Simulation summary

crystal	space group	functional	result
NaHF2	No. 166	DFT-PBEsol	unit-cell volume (hexagonal axes, Z = 3) 143.0 Å³; volume per atom 11.92 Å³
Cs2KGdAt6	No. 225	r²SCAN+rVV10	unit cell volume 2134 Å³; number of atoms in the cell 40
Hg4ZnS2Te3	No. 160	PET-OMat-S (machine-learned potential)	unit cell volume (hexagonal axes) 940.7 Å³; number of formula units Z 3
U2SiB	Pmn21	DFT-r2SCAN	cell volume (8 atoms) 132.6 Å³; volume per atom 16.58 Å³
Zn5SnSi	No. 123	r²SCAN+SOC	unit cell volume 121.5 Å³; number of atoms in the cell 7
Sc2CuAgO4	No. 187	DFT-HSE06	volume of the unit cell (Z = 1) 107.2 Å³
Sc3In3Sb2Te4	No. 2	DFT-PBEsol	cell volume V 335.2 Å³; number of atoms in the cell 12
ScGa2AlO6	No. 8	DFT-PBE	volume of the conventional unit cell 224.9 Å³; number of atoms in the cell 20
NiZr7Te14	No. 147	DFT-r2SCAN	unit cell volume 650.8 Å³; number of atoms in the cell 22; volume per atom 29.58 Å³
SrInAs	No. 62	r²SCAN+rVV10	volume of the conventional unit cell (12 atoms) 347.3 Å³
RhAu3	No. 221	DFT (LDA)	unit cell volume (Z = 1) 63.97 Å³; volume per atom 15.99 Å³
MgMoSe4	No. 13	DFT-r2SCAN	unit-cell volume 283.4 Å³; number of formula units Z 2
BaSrTaMoO6	No. 129	DFT-r2SCAN	volume of the unit cell (20 atoms) 269.0 Å³
Li2AgTaO4	No. 187	PET-MAD-S 1.6 (machine-learned potential)	unit cell volume 104.0 Å³; number of formula units Z 1
FePt	No. 51	DFT-PBEsol	unit-cell volume (Z = 2) 53.15 Å³
Cd2Zn3S5	No. 5	Stillinger-Weber (force field)	volume of the conventional unit cell 434.1 Å³; number of formula units Z 2; volume per atom 21.71 Å³
Au3In4Sb2	No. 71	DFT-r2SCAN	conventional cell volume 444.4 Å³; number of atoms in the cell 18; volume per atom 24.69 Å³
Zn2CdO3	Cmc21	MACE-MPA-0+D3(BJ) (machine-learned potential)	volume of the unit cell (24 atoms) 322.4 Å³
Co3Pt2Pd3	No. 99	EAM (force field)	volume of the unit cell (8 atoms) 106.7 Å³
Ti2PdB2	No. 65	DFT-r2SCAN	unit cell volume 113.1 Å³; number of atoms in the cell 10; volume per atom 11.31 Å³
Pt2STe2Se	No. 156	PBE+D3(BJ)	unit cell volume 125.1 Å³; number of formula units Z 1
Ti3Nb4V2	No. 2	DFT-r2SCAN	cell volume (18 atoms) 305.3 Å³
Li4TaNb3O12	No. 146	MACE-MPA-0 (machine-learned potential)	cell volume V (hexagonal axes) 664.0 Å³; number of atoms in the cell 60
VCoSi	No. 62	DFT-PBEsol	unit cell volume 140.1 Å³; number of formula units Z 4
titanite-type CaSi2O5	No. 15	DFT-r2SCAN	unit-cell volume 321.3 Å³; number of formula units Z 4
Cd3ZnSe4	No. 215	Stillinger-Weber (force field)	unit cell volume 211.2 Å³; number of formula units Z 1
Y5AsSe4	No. 71	DFT-r2SCAN	unit cell volume (20 atoms) 480.8 Å³
Pr2O2Te	No. 139	DFT-r2SCAN	unit cell volume 219.3 Å³; number of formula units Z 2
Y4Zn3In	No. 166	DFT-r2SCAN	unit cell volume (hexagonal axes, Z = 3) 568.6 Å³
PtSiGe	No. 31	DFT-PBEsol	volume of the unit cell (6 atoms) 99.43 Å³; volume per atom 16.57 Å³
TiTaNbRh	No. 99	DFT-r2SCAN	cell volume (Z = 1) 65.76 Å³
Fr2KYI6	No. 225	r²SCAN+SOC	unit-cell volume 2047 Å³; number of atoms in the cell 40